[r²SCAN+rVV10] orthorhombic GeTe (space group Pnma, #62): mass density = 5.86 g/cm3, cohesive energy = 3.29 eV atom⁻¹ [lab value: GeTe (R3m): density = 6.19 g/cm³ (298 K), cohesive energy = 589 kJ/mol (heats of formation)]
[r2SCAN] hexagonal Hf3NiZn3Ga2 (space group P-62m, #189): mass density = 10.71 g/cm3, cohesive energy = 4.27 eV atom⁻¹, density of states at the Fermi level = 0.269 per eV per atom
[r2SCAN] ReCoP2 (space group P63/mmc): mass density = 9.91 g/cm3, formation energy with respect to competing phases = 79 meV atom⁻¹, cohesive energy = 5.13 eV atom⁻¹, density of states at the Fermi level = 0.43 per eV per atom
[r2SCAN] tetragonal BaPtBiF (space group P4/nmm, #129): mass density = 9.60 g/cm3, formation energy with respect to competing phases = 94 meV atom⁻¹, cohesive energy = 4.63 eV atom⁻¹, density of states at the Fermi level = 0.38 per eV per atom
[r2SCAN] monoclinic PdSc2O2S2 (space group C2/m, #12): mass density = 4.70 g/cm3, formation energy with respect to competing phases = 112 meV atom⁻¹
[r2SCAN] orthorhombic Mn2SiP3 (space group Imm2, #44): mass density = 3.26 g/cm3, cohesive energy = 3.88 eV atom⁻¹, density of states at the Fermi level = 0.137 per eV per atom
[r2SCAN] cubic Ba2BiInO6 (space group Fm-3m, #225): mass density = 7.61 g/cm3, formation energy with respect to competing phases = -29 meV atom⁻¹, cohesive energy = 4.72 eV atom⁻¹
[r²SCAN+U] trigonal Co4U2O9 (space group P3c1, #158): mass density = 7.78 g/cm3, formation energy with respect to competing phases = 43 meV atom⁻¹
[r2SCAN] cubic Ru2ZrSi (space group Fm-3m, #225): mass density = 9.06 g/cm3, cohesive energy = 6.53 eV atom⁻¹
[rev-vdW-DF2] trigonal Ge2Te3Br4 (space group P-3m1, #164): mass density = 4.98 g/cm3, formation energy with respect to competing phases = 40 meV atom⁻¹
[r²SCAN+rVV10] hexagonal LaNiSnH2 (space group P63/mmc, #194): mass density = 7.24 g/cm3, formation energy with respect to competing phases = -29 meV atom⁻¹, cohesive energy = 4.12 eV atom⁻¹, density of states at the Fermi level = 0.32 per eV per atom
[r2SCAN] orthorhombic NbFe3Al6 (space group Pmm2, #25): mass density = 5.25 g/cm3, formation energy with respect to competing phases = 115 meV atom⁻¹, cohesive energy = 4.42 eV atom⁻¹, density of states at the Fermi level = 0.04 per eV per atom
[r²SCAN+rVV10] paramelaconite (Cu4O3): mass density = 6.13 g/cm3, formation energy with respect to competing phases = 15 meV atom⁻¹, cohesive energy = 4.24 eV atom⁻¹ [lab value: density = 6.04 g/cm³ (paramelaconite, tetragonal)]
[PBE] cubic CuBe (space group Pm-3m, #221): mass density = 6.16 g/cm3, formation energy with respect to competing phases = 3 meV atom⁻¹, cohesive energy = 3.73 eV atom⁻¹, density of states at the Fermi level = 0.25 per eV per atom
[r2SCAN] cubic ZnBeCr4S8 (space group F-43m, #216): mass density = 3.76 g/cm3, formation energy with respect to competing phases = 4 meV atom⁻¹, cohesive energy = 4.14 eV atom⁻¹
[PBE] cubic Li3Mg (space group Fm-3m, #225): mass density = 0.93 g/cm3, formation energy with respect to competing phases = 5 meV atom⁻¹, cohesive energy = 1.61 eV atom⁻¹, density of states at the Fermi level = 0.54 per eV per atom